Q: What does r2SCAN give for platinum interstitial migration in zinc-blende InP (q=+1, unpaired electrons: 1)?
A: The migration energy Em for 3D transport is 0.98 eV.

Q: What does r2SCAN give for ordered LaMg₀.₅Zn₁.₅ (P3̄m1, #164)?
A: The shear modulus is 23.8 GPa, the elastic modulus is 61.6 GPa, the Poisson's ratio ν is 0.30, the crystal density is 5.80 g/cm3, the B is 49.9 GPa and the universal anisotropic index is 0.24.

Q: What does HSE06 + spin-orbit coupling give for CB electrons in Tl₂Se₃ (C2/c, #15)?
A: The absolute Seebeck coefficient S(T = 900 K) at doping level N = 1e+18 cm⁻³ is -567 uV/K, the absolute Seebeck coefficient S(T = 900 K) at doping level N = 1e+19 cm⁻³ is -410 uV/K, the absolute Seebeck coefficient S(T = 900 K) at doping level N = 1e+20 cm⁻³ is -230 uV/K and the absolute Seebeck coefficient S(T = 900 K) at doping level N = 1e+21 cm⁻³ is -93 uV/K.

Task: estimate the r²SCAN+rVV10 result for a MoB₂(101̄4)/TiN(100) junction.
Answer: W_sep 2.43 J/m^2, minimum distance across the interface d_min 2.23 Å and V_CPD 2.03 eV

Task: estimate the optB88-vdW result for Ta8VMo3 (I4mm).
Answer: average DOS within approximately ±0.4 eV of the Fermi level 1.103 states/eV per atom

Task: estimate the r²SCAN+rVV10 result for Nb₂TaTe₅ (C2/m, #12).
Answer: E_form -0.49 eV/atom

Q: What does r²SCAN+rVV10 give for C8H7BF4O2Si (P-1)?
A: The electron mass 10° off the a-axis is 9.6 m0 and the electron effective mass along an axis tilted 18 degrees from [11̄1̄] is 24 m0.

Q: What does HSE06 give for Ce₂CaK₃S₆ (C2/m, #12)?
A: The calculated energy gap is 0.31 eV.

Q: What does r²SCAN+U give for Mg6CrVO8 (P4/mmm)?
A: The volume is 9.6 Å³/atom.

Task: estimate the r2SCAN result for Ag7Zn3 (C2/m).
Answer: distance from silver to the closest atom in its first coordination shell 2.705 Å and maximum first-shell bond length around silver 2.928 Å

Q: What does r2SCAN give for CdAsP (I2₁2₁2₁, #24) (evaluated at temperature T = 300 K)?
A: The lattice thermal conductivity κL of an individual 100 nm crystallite along the a axis is 3.5 W m-1 K-1, the single-grain lattice thermal conductivity κl (b axis, 100 nm grain) is 1.6 W m-1 K-1 and the κL ∥ c (within one 100 nm grain) is 2.0 W m-1 K-1.

Q: What does HSE06 + spin-orbit coupling give for B2 AlIr?
A: The electrical conductivity per relaxation time σ/τ of the undoped material at 300 K is 300 ×10¹⁸ per Ω m s, the electrical conductivity per relaxation time σ/τ of the undoped material at 600 K is 300 ×10¹⁸ per Ω m s and the electrical conductivity per relaxation time σ/τ of the undoped material at 900 K is 300 ×10¹⁸ per Ω m s.

Task: estimate the HSE06 result for OsNiRaO₆ (P312, #149).
Answer: calculated energy gap 1.38 eV

Task: estimate the r2SCAN result for TiCr₃GaSe₈ (R3m, #160) (evaluated at temperature T = 600 K).
Answer: 3rd-order/2nd-order force ratio in percent for thermal displacements with classical statistics 24, percentage share of four-phonon interactions in the scattering of heat-conducting phonons 6 and off-diagonal contribution to lattice thermal conductivity in percent 4

Q: What does r2SCAN give for V₅Ga₂S₈ (P1̄, #2) (spin polarisation off)?
A: The volume is 16.2 Å³/atom.

Task: estimate the r2SCAN result for Zn₂CuSc (F4̄3m, #216).
Answer: number of electrons in occupied 3d states per Sc atom 2.5, mean energy of the filled scandium 3d states measured from the Fermi level -1.88 eV, number of electrons in occupied 3d states per Cu atom 9.7, mean energy of the filled copper 3d states measured from the Fermi level -3.17 eV, number of electrons in occupied 3d states per Zn atom 9.9 and mean energy of the filled zinc 3d states measured from the Fermi level -7.42 eV